At the r²SCAN level, tetragonal Sr$_2$Cu$_2$SeSF$_2$ in P4mm shows a n$_o$ of 2.374 and a refractive index for light polarized along the c axis of 2.012.

According to r²SCAN, rhombohedral CaMg$_2$WO$_6$ in R3 has a n$_o$ of 1.968 and a refractive index for light polarized along the c axis of 1.932.

According to r²SCAN, orthorhombic InAl$_2$N$_3$ in Cmc2$_1$ has a n$_a$ of 2.230, a n$_b$ of 2.236 and a refractive index for light polarized along the c axis of 2.277.

At the r2SCAN and r2SCAN+rVV10 level, triclinic SrIn(BF$_4$)F$_2$ in P1 shows a n for E ∥ (θ = 26° from z, φ = −96° from x) of 1.520, a n for E ∥ (θ = 66° from z, φ = 59° from x) of 1.534 and a n for E ∥ (θ = 80° from z, φ = 153° from x) of 1.569.

At the r2SCAN and r2SCAN+rVV10 level, orthorhombic SnOF$_2$ in Pca2$_1$ shows a n$_a$ of 1.764, a n$_b$ of 1.630 and a refractive index for light polarized along the c axis of 1.759.

According to r2SCAN and r2SCAN+U and r2SCAN+U+rVV10, hexagonal NiO$_2$ (nickel(IV) oxide) in P6$_3$mc has a n$_o$ of 3.646 and a refractive index for light polarized along the c axis of 2.091.